Computed values

Y3Mg2Au3Zn (space group No. 38) was studied in r2SCAN, where its stiffness coefficient c11 equals 98.2 GPa, its stiffness coefficient c12 equals 73.4 GPa, its stiffness coefficient c13 equals 76.5 GPa, its stiffness coefficient c22 equals 115 GPa, its stiffness coefficient c23 equals 57.4 GPa and its stiffness coefficient c33 equals 109 GPa.

Ba2SnTe2S2 (space group No. 11) was studied in HSE06 + SOC, where its S_undoped(600 K) equals -315 μV/K and its S_undoped(900 K) equals -296 μV/K.

CsLiSr2I6 (space group No. 146) was studied in r²SCAN+rVV10, where its energy above hull (E_hull) equals 79 meV per atom, its cohesive energy equals 3.24 eV/atom, its mass density equals 3.97 g/cm^3 and its E_form (SOC) equals -1.727 eV/atom.

Within r2SCAN, Mg2HfAl5 (space group No. 139) is found to have an electronic DOS at the Fermi energy of 0.34 per eV per atom.

Within HSE06+D3(BJ), CTe2 (space group No. 64) (at 4 GPa) is found to have a theoretical band-gap energy of 0.00 eV.

Within r2SCAN, Ca2Rh4SbAs3 (space group P-4m2) is found to have an E_f of -0.78 eV/atom.

Within r²SCAN+rVV10, melt-quenched amorphous 67ZrO2–33HfO2 (mol%) (remark: a learned potential made the glass) is found to have a κ_min (Cahill-Pohl, 300 K) of 1.0 W m-1 K-1, a Cahill–Pohl κ_min in the high-temperature limit of 1.2 W m-1 K-1, a longitudinal speed of sound of 5.48 km/s and a transverse acoustic velocity of 2.77 km/s.

Within r²SCAN + SOC, MgCrNi6 (space group No. 123) is found to have a spin magnetisation of 0.07 T.

Na3Tb3ZrS8 (space group R-3m) was studied in r²SCAN shifted to the HSE06 gap, where its refractive index extrapolated to infinite wavelength equals 2.29, its electronic contribution to the dielectric constant equals 5.26, its optical constant n at 589 nm equals 2.44, its birefringence in the long-wavelength limit equals 0.177, its birefringence Δn at 589 nm equals 0.231 and its direct absorption onset at α = 1 μm⁻¹ equals 2.95 eV.

β-MoGe2 (space group No. 139) (ε_[100] = -2.4%, uniaxial) was studied in PET-MAD-S 1.6 (machine-learned potential) (remark: without LO-TO splitting), where its top zone-centre optical mode equals 250 cm-1.

Na2BrI (space group No. 74) was studied in HSEsol, where its theoretical lowest direct bandgap equals 4.463 eV.

AgPd(IO3)3 (space group No. 2) was studied in r2SCAN, where its average Bader volume of Ag equals 19.9 Å3, its average Bader volume of Pd equals 16.0 Å3, its average Bader volume of I equals 17.2 Å3 and its average Bader volume of O equals 14.7 Å3.

Within r2SCAN, Zr2NbSi2 (space group No. 127) is found to have an interband imaginary permittivity ε″ at 3 eV of 16 and an interband imaginary permittivity ε″ at 5 eV of 10.

Within HSE06 + SOC, electrons in SrTi(BO3)2 (space group R-3) is found to have a Seebeck coefficient α for a doping density of 1e+18/cm³ at room temperature of -686 μV/K, a Seebeck coefficient α for a doping density of 1e+19/cm³ at room temperature of -488 μV/K, a Seebeck coefficient α for a doping density of 1e+20/cm³ at room temperature of -291 μV/K and a Seebeck coefficient α for a doping density of 1e+21/cm³ at room temperature of -115 μV/K.

LaCoN (space group No. 131) (double counting: following, bands: pbesol, kelvin: 600) was studied in PBEsol+DMFT at 600 K, where its proportion of states on the magnetic ions at the poorer edge of the DMFT band gap, defined as 0 if the gap is absent or set by a broad band equals 0.00 %.

Within r2SCAN, Sc2RuRh (space group Fm-3m) is found to have a free-carrier plasma frequency of 6.46 eV, a Fermi-surface rms average of vF of 7.61 ×10⁵ m/s and an electrical resistivity times electron MFP of 9.28 ×10⁻¹⁶ Ω m².